Computed values

formula, symmetry, functional, density ρ [g/cm^3], E_compound − E_competing phases [meV per atom]
Al2VO4(PO4), C2, r2SCAN+U, 2.19, 24